DFT results

Task: estimate the r2SCAN+U result for Ag2Mn2Fe(PO4)3 (C2).
Answer: elastic constant C11 188 GPa, elastic constant C12 81.1 GPa, elastic constant C13 103 GPa, elastic constant C22 174 GPa, elastic constant C23 90.5 GPa and elastic constant C33 211 GPa

Q: What does r2SCAN meta-GGA give for Al4MgO7 (C2/c)?
A: The elastic constant C46 is 19.9 GPa.

Q: What does r2SCAN meta-GGA give for LaSiZn (P-6m2)?
A: The elastic constant C11 is 179 GPa, the elastic constant C12 is 40.2 GPa, the elastic constant C13 is 42.2 GPa, the elastic constant C33 is 129 GPa and the elastic constant C44 is 62.5 GPa.

Task: estimate the r2SCAN meta-GGA result for Ag4PdSn (C2/m).
Answer: elastic constant C46 3.9 GPa